Ti6VRh5 in Immm
functional: DFT-r2SCAN
ε″ (interband, 3 eV): 16
ε″ (interband, 5 eV): 12

RhPtGa4 in #123
functional: DFT-r2SCAN
ε″ (interband, 0.5 eV): 41
ε″ (interband, 0.75 eV): 31
ε″ (interband, 1 eV): 24
ε″ (interband, 1.25 eV): 17
ε″ (interband, 1.5 eV): 10
ε″ (interband, 2 eV): 4.6

barium rhodate (BaRhO3) in #194
functional: DFT-r2SCAN
ε″ (interband, 3 eV): 2.0
ε″ (interband, 5 eV): 7.6

YRuSb2 in P4/nmm
functional: DFT-r2SCAN
ε″ (interband, 0.5 eV): 85
ε″ (interband, 0.75 eV): 63
ε″ (interband, 1 eV): 36
ε″ (interband, 1.25 eV): 22
ε″ (interband, 1.5 eV): 22
ε″ (interband, 2 eV): 15

Ba5Mg4Ag4 in #87
functional: DFT-r2SCAN
ε″ (interband, 0.5 eV): 69
ε″ (interband, 0.75 eV): 55
ε″ (interband, 1 eV): 36
ε″ (interband, 1.25 eV): 24
ε″ (interband, 1.5 eV): 18
ε″ (interband, 2 eV): 13

Ti3TaIr12 in #123
functional: DFT-r2SCAN
ε″ (interband, 0.5 eV): 36
ε″ (interband, 0.75 eV): 25
ε″ (interband, 1 eV): 27
ε″ (interband, 1.25 eV): 42
ε″ (interband, 1.5 eV): 22
ε″ (interband, 2 eV): 36

Y2Pt6Ga in #12
functional: DFT-r2SCAN
ε″ (interband, 3 eV): 14
ε″ (interband, 5 eV): 7.3

Sc4Mg3Ni in #123
functional: DFT-r2SCAN
ε″ (interband, 3 eV): 9.3
ε″ (interband, 5 eV): 7.3

HfAu9 in C2/m
functional: DFT-r2SCAN
ε″ (interband, 3 eV): 11
ε″ (interband, 5 eV): 7.0

YRu2RhB in P4/mmm
functional: DFT-r2SCAN
ε″ (interband, 0.5 eV): 22
ε″ (interband, 0.75 eV): 27
ε″ (interband, 1 eV): 35
ε″ (interband, 1.25 eV): 24
ε″ (interband, 1.5 eV): 20
ε″ (interband, 2 eV): 13

LiMgPd4Sn2 in #166
functional: DFT-r2SCAN
ε″ (interband, 0.5 eV): 24
ε″ (interband, 0.75 eV): 6.3
ε″ (interband, 1 eV): 2.7
ε″ (interband, 1.25 eV): 1.4
ε″ (interband, 1.5 eV): 0.99
ε″ (interband, 2 eV): 2.4

CaLaAg2 in #123
functional: DFT-r2SCAN
ε″ (interband, 0.5 eV): 48
ε″ (interband, 0.75 eV): 43
ε″ (interband, 1 eV): 28
ε″ (interband, 1.25 eV): 19
ε″ (interband, 1.5 eV): 13
ε″ (interband, 2 eV): 8.6